Calculated properties

Calculations on BaY2O4 in Cmcm (on the lattice of BaLa2O4) with PBEsol yield a minimum optical phonon frequency ω_min at the Γ point (imaginary modes negative) of -118.6 cm⁻¹. Calculations on HfTiO4 in P21/c with r2SCAN yield a cell volume per atom of 11 Å³/atom. With r2SCAN, we obtain for Ca2Pd3Ga4Al in P-4m2 a zz component of the Ca electric-field-gradient tensor in its principal axis system of 1.53 ×10²¹ V/m², a Ca quadrupolar asymmetry parameter η_Q of 0.04, an absolute value of the nuclear quadrupole coupling constant of calcium of 1.51 MHz, a highest-frequency Ca NQR line of 0.323 MHz, a zz component of the Al electric-field-gradient tensor in its principal axis system of -0.65 ×10²¹ V/m² and an Al quadrupolar asymmetry parameter η_Q of 0.00. With r2SCAN, we obtain for a neutral magnesium vacancy (next to 12 Mg) in Mg3Zr in P4/mmm (48 atoms/cell) an average outward movement of the atoms coordinating the defect site of -0.023 Å and a maximum host-atom displacement Δr_max of 0.056 Å. With r2SCAN, we obtain for Zr2MnPt in P4/mmm a bulk modulus of 120 GPa. Calculations on BaZrO3 in Imma with r2SCAN yield a c-axis hole effective mass of 2.0 m₀, a hole mass along the a-axis of 2.0 m₀ and a hole effective mass along b of 2.1 m₀. With r2SCAN+rVV10, we obtain for RbHg2Se2I in Cmcm a zz component of the Rb electric-field-gradient tensor in its principal axis system of -2.02 ×10²¹ V/m², a Rb quadrupolar asymmetry parameter η_Q of 0.55, an absolute value of the nuclear quadrupole coupling constant of rubidium of 6.52 MHz, a highest-frequency Rb NQR line of 3.42 MHz, a zz component of the Se electric-field-gradient tensor in its principal axis system of -39.3 ×10²¹ V/m² and a Se quadrupolar asymmetry parameter η_Q of 0.14. With r2SCAN+rVV10, we obtain for the (001) surface of As2Se3 in C2/m (ending in As over Se) a change in distance of the outermost As atoms from the slab midplane on relaxation of -0.12 Å. With r2SCAN, we obtain for UFe2Si2 in I4/mmm an ε_2^inter(3 eV) of 12 and an ε_2^inter(5 eV) of 8.8. Calculations on Mg2HfPd3 in Cmmm with r2SCAN yield an ε_2^inter(3 eV) of 8.9 and an ε_2^inter(5 eV) of 6.9. With HSE06, we obtain for a magnesium atom occupying a copper lattice site in chalcopyrite CuGaSe2 (remark: further charges may be stable) an ε(+/0) − E_v of 1.41 eV and an E_c − ε(+/0) of 0.01 eV. Calculations on CsSmMgTe3 in Cmcm with r2SCAN+rVV10 yield a hole mass along the a-axis of 0.23 m₀, a c-axis hole effective mass of 2.2 m₀ and a hole effective mass along b of 2.4 m₀. With an independent-particle absorption spectrum (r2SCAN, shifted to HSE06's gap), we obtain for ScIn7O12 in R-3 (gap: HSE06, wavelength: 589, thickness: 500) a computed energy of the absorption threshold above the fundamental gap of 0.35 eV, a n(589 nm) of 2.07 and a birefringence at a wavelength of 589 nm of 0.049. Calculations on amorphous In2O3-GeO2 (31.9 mol% GeO2, balance In2O3) with r2SCAN+rVV10 (remark: a learned potential made the glass) yield a Cahill-Watson-Pohl minimum thermal conductivity at T = 300 K of 0.89 W m-1 K-1, a high-temperature minimum thermal conductivity (Cahill model) of 0.98 W m-1 K-1, a longitudinal speed of sound of 4.88 km/s and a shear-wave velocity V_S of 2.43 km/s. With r2SCAN+rVV10, we obtain for the CsF (100)/Si (100) interface an interface separation energy of 0.500 J/m^2, a d_min (film–substrate) of 1.70 Å and an interface dipole Δ of -2.32 eV. With r2SCAN+rVV10, we obtain for CdSe in P6_3mc a cell volume per atom of 28 Å³/atom.